DFT results

CaRh₂GaP [I4mm, tetragonal] | DFT (r2SCAN) | unscreened plasma energy of free electrons 4.22 eV | least unscreened plasma energy over polarisations 3.80 eV | lowest plasmon 14.45 eV | sunlight absorbed by an opaque piece 48 % | daylight through a 10 nm film 31 % | width of hyperbolic range 0.00 eV
Mg₃Pt₁₂Bi [P4/mmm, tetragonal] | DFT (r2SCAN) | unscreened plasma energy of free electrons 4.02 eV | least unscreened plasma energy over polarisations 3.00 eV | lowest plasmon 19.51 eV | plasmonic quality −ε1/ε2 at 633 nm 0.17 | sunlight absorbed by an opaque piece 36 % | daylight through a 10 nm film 16 %
CrNi2Pt [I-4m2] | DFT (r2SCAN) | unscreened plasma energy of free electrons 3.93 eV | least unscreened plasma energy over polarisations 3.30 eV | plasmonic quality −ε1/ε2 at 633 nm 0.11 | sunlight absorbed by an opaque piece 32 % | daylight through a 10 nm film 14 % | width of hyperbolic range 0.00 eV
MgRhSb [Pnma] | DFT (r2SCAN) | unscreened plasma energy of free electrons 3.62 eV | least unscreened plasma energy over polarisations 2.62 eV | lowest plasmon 16.30 eV | sunlight absorbed by an opaque piece 49 % | daylight through a 10 nm film 35 % | width of hyperbolic range 0.00 eV
Sr₂PdAl₇ [P4̄m2, tetragonal] | DFT (r2SCAN) | unscreened plasma energy of free electrons 4.38 eV | least unscreened plasma energy over polarisations 2.91 eV | lowest plasmon 12.87 eV | plasmonic quality −ε1/ε2 at 633 nm 0.02 | sunlight absorbed by an opaque piece 40 % | daylight through a 10 nm film 18 %
YAg₃ [Pmmn, orthorhombic] | DFT (r2SCAN) | unscreened plasma energy of free electrons 4.53 eV | least unscreened plasma energy over polarisations 3.81 eV | lowest plasmon 10.17 eV | plasmonic quality −ε1/ε2 at 633 nm 0.47 | sunlight absorbed by an opaque piece 36 % | daylight through a 10 nm film 37 %
Ca₂MgPt₂ [C2/c, monoclinic] | DFT (r2SCAN) | unscreened plasma energy of free electrons 3.46 eV | least unscreened plasma energy over polarisations 2.62 eV | lowest plasmon 8.48 eV | plasmonic quality −ε1/ε2 at 633 nm 0.21 | sunlight absorbed by an opaque piece 43 % | daylight through a 10 nm film 35 %
NbPdAl [I4mm, tetragonal] | DFT (r2SCAN) | unscreened plasma energy of free electrons 4.23 eV | least unscreened plasma energy over polarisations 3.65 eV | lowest plasmon 16.77 eV | interband onset 0.33 eV | sunlight absorbed by an opaque piece 44 % | daylight through a 10 nm film 21 %
Ca₃Pd₄Ga₄ [I4̄3m, cubic] | DFT (r2SCAN) | unscreened plasma energy of free electrons 3.15 eV | lowest plasmon 11.37 eV | plasmonic quality −ε1/ε2 at 633 nm 1.3 | sunlight absorbed by an opaque piece 36 % | daylight through a 10 nm film 47 % | mean interband ε2 from 800 to 2500 nm 50
HfAu₄Ga [Cmmm, orthorhombic] | DFT (r2SCAN) | unscreened plasma energy of free electrons 4.52 eV | least unscreened plasma energy over polarisations 3.38 eV | lowest plasmon 11.85 eV | sunlight absorbed by an opaque piece 44 % | daylight through a 10 nm film 20 % | width of hyperbolic range 0.00 eV
FeCo₇ [P4/mmm, tetragonal] | DFT (r2SCAN) | unscreened plasma energy of free electrons 7.17 eV | least unscreened plasma energy over polarisations 6.95 eV | lowest plasmon 12.03 eV | plasmonic quality −ε1/ε2 at 633 nm 0.39 | sunlight absorbed by an opaque piece 31 % | daylight through a 10 nm film 22 %
Ca₃RhSn [Fmmm, orthorhombic] | DFT (r2SCAN) | unscreened plasma energy of free electrons 2.79 eV | least unscreened plasma energy over polarisations 2.19 eV | lowest plasmon 11.16 eV | plasmonic quality −ε1/ε2 at 633 nm 0.23 | sunlight absorbed by an opaque piece 47 % | daylight through a 10 nm film 30 %